{"formula": "Ba2AgScO4", "sg": "No. 123", "case": "gap: HSE06, wavelength: 589, thickness: 500", "xc": "r²SCAN with independent particles and HSE06's gap", "spread of the onset of absorption between polarisations [eV]": 0.39, "absorption coefficient at 589 nm [per μm]": 0.00, "limiting solar efficiency of a film 500 nm thick [%]": 1.6, "electronic permittivity by independent particles": 4.28, "Abbe number": 17.8}